Calculated properties

Fe2Si (P-3m1)
functional: r2SCAN
vibrational entropy S_vib at T = 50 K: 1.2 J/(mol K)
vibrational entropy S_vib at T = 100 K: 10.2 J/(mol K)
vibrational entropy S_vib at T = 200 K: 37.8 J/(mol K)
vibrational entropy S_vib at T = 298 K: 61.5 J/(mol K)
vibrational entropy S_vib at T = 600 K: 109.5 J/(mol K)
vibrational entropy S_vib at T = 1000 K: 146.7 J/(mol K)